Computed values

L12 PdCu3 (Pm-3m, cubic), Cr on the Pd site (Cr_Pd), 1 in 8
functional: DFT (r2SCAN)
density of states within about 0.4 eV of the Fermi level: 0.361 states/eV per atom
spin polarisation near the Fermi level: 5.56 %
net spin moment of the cell: 4.629 μB
largest spin moment on one atom: 3.632 μB

Co3CuAl3 (R3m), Hg substituting for Al (next to 6 Al and 6 Co), 8.33% Hg
functional: DFT (r2SCAN)
density of states within about 0.4 eV of the Fermi level: 0.575 states/eV per atom
spin polarisation near the Fermi level: -45.18 %
largest spin moment on one atom: 1.960 μB

WRuNi2 (P4/mmm, tetragonal), Pt on the Ru site (Pt_Ru), 1 in 8
functional: DFT (r2SCAN)
density of states within about 0.4 eV of the Fermi level: 0.765 states/eV per atom

ZnAl2B6 (P6/mmm), P6/mmm order with 50% unlike pairs
functional: DFT (r2SCAN)
density of states within about 0.4 eV of the Fermi level: 0.098 states/eV per atom